{"formula": "rhombohedral HfBi₂CaO₆", "sg": "R3, No. 146", "xc": "PBEsol", "lowest Γ-point phonon frequency excluding acoustic modes (imaginary reported as negative) [1/cm]": 73.92, "average high-frequency dielectric constant": 5.648, "n_avg (long-wavelength limit, mean over directions)": 2.377, "double refraction (ne − no)": -0.070}
{"formula": "Ag3TeO4F", "sg": "P-43m", "xc": "SevenNet-0 (machine-learned potential)", "lowest Γ-point phonon frequency excluding acoustic modes (imaginary reported as negative) [1/cm]": 31.67}